First-principles data

With r2SCAN meta-GGA, we obtain for FeNiPt in #38 an energy above hull of 36 meV/atom, a cohesive energy of 5.24 eV/atom, a states at Fermi level of 0.59 per eV per atom, an unenhanced Sommerfeld coefficient of 4.20 mJ/(mol K²), a density of 13.36 g/cm³ and a formation energy with spin-orbit coupling of -0.231 eV/atom.
Calculations on Cu₃Bi in #221 with r2SCAN meta-GGA yield an energy above hull of 296 meV/atom, a cohesive energy of 3.20 eV/atom, a states at Fermi level of 0.28 per eV per atom, an unenhanced Sommerfeld coefficient of 2.68 mJ/(mol K²), a density of 10.62 g/cm³ and a formation energy with spin-orbit coupling of 0.336 eV/atom.
Calculations on TiNbMn in #74 with r2SCAN meta-GGA yield an energy above hull of 141 meV/atom, a cohesive energy of 4.72 eV/atom, a states at Fermi level of 0.61 per eV per atom, an unenhanced Sommerfeld coefficient of 4.32 mJ/(mol K²) and a density of 6.66 g/cm³.
Calculations on Hf₃Ru₂Ag in #123 with r2SCAN meta-GGA yield an energy above hull of 78 meV/atom, a cohesive energy of 6.29 eV/atom, a states at Fermi level of 0.43 per eV per atom, an unenhanced Sommerfeld coefficient of 6.12 mJ/(mol K²), a density of 13.14 g/cm³ and a formation energy with spin-orbit coupling of -0.542 eV/atom.